First-principles data

We ran r2SCAN+U on the rubidium lithium vanadium fluoride Rb3Li2VF9 in C2/m, No. 12 and found that its vanadium site moment is 0.78 μB.
When Ba5Zn2 intermetallic in C2/c, No. 15 is calculated with r2SCAN meta-GGA, the electric field gradient Vzz at Zn is 2.36 ×10²¹ V/m², the asymmetry parameter of the electric field gradient at Zn is 0.72, the absolute value of the nuclear quadrupole coupling constant of zinc is 6.97 MHz and the highest-frequency Zn NQR line is 1.93 MHz.
When Ca2MgPd5Zn2 intermetallic in P4/mbm, No. 127 is calculated with r2SCAN meta-GGA, the calculated E_gap is 0.00 eV.
We ran r2SCAN meta-GGA on PrNdS2F2 in P4mm and found that its effective hole mass parallel to the ab plane is 0.47 mₑ and its m*h,∥c is 5.3 mₑ.